Simulation summary

| compound | space group | functional | magnetisation [T] | spin polarisation at Fermi level [%] |
|---|---|---|---|---|
| BaNi3Ag2 | P6/mmm, no. 191 | DFT (r2SCAN) | 0.10 | -69 |